- ordered BaGa3Si0.5Ge0.5 (Amm2), 1:1 superlattice: r2SCAN+D3(BJ) (remark: doubtful) DOS near EF (about ±0.4 eV) 0.220 states/eV per atom
- iron titanium telluride (FeTiTe3) (P21/m): r2SCAN+rVV10 energy above the convex hull 31 meV/atom, cohesive energy per atom 3.98 eV/atom, theoretical density 5.96 g cm⁻³, spin-orbit-corrected formation energy per atom -0.502 eV/atom
- Ba-Rh-Cu-Zn compound Ba4RhCu2Zn (P-6m2): r2SCAN+rVV10 shear modulus μ 5.4 GPa, tensile modulus 14.9 GPa, Poisson ratio 0.37, theoretical density 4.93 g cm⁻³, bulk modulus 17.9 GPa, universal anisotropic index 6.5
- magnesium fluorosulfate (P-3), hole carriers: HSE06 + SOC (remark: The holes are so heavy that they may hop rather than move in bands, which the calculation assumes) peak thermoelectric power factor per relaxation time at 300 K 18 ×10¹⁰ W/(m K² s), peak thermoelectric power factor per relaxation time at 600 K 17 ×10¹⁰ W/(m K² s), peak thermoelectric power factor per relaxation time at 900 K 15 ×10¹⁰ W/(m K² s)
- Nb5Fe6Al (Immm): DFT-r2SCAN computed VBM–CBM gap 0.00 eV
- Mg-Zr-Ag compound Mg2Zr3Ag2 (Cmmm): DFT-r2SCAN interband part of Im ε(ω) at a photon energy of 0.5 eV 87, interband part of Im ε(ω) at a photon energy of 0.75 eV 57, interband part of Im ε(ω) at a photon energy of 1 eV 47, interband part of Im ε(ω) at a photon energy of 1.25 eV 40, interband part of Im ε(ω) at a photon energy of 1.5 eV 40, interband part of Im ε(ω) at a photon energy of 2 eV 24
- Y6SnSi2Te3 (C2/m): r2SCAN+rVV10 ωp 1.78 eV, √⟨v_F²⟩ 4.98 ×10⁵ m/s, bulk resistivity × electron mean free path 81.5 ×10⁻¹⁶ Ω m², smallest principal plasma frequency 1.64 eV, ωp,max 1.97 eV, electrical resistivity times electron mean free path (ρ·λ) for transport along the best axis 69.8 ×10⁻¹⁶ Ω m²
- PdSbTe (P213): DFT-r2SCAN ωp 3.71 eV, √⟨v_F²⟩ 5.47 ×10⁵ m/s, bulk resistivity × electron mean free path 20.5 ×10⁻¹⁶ Ω m²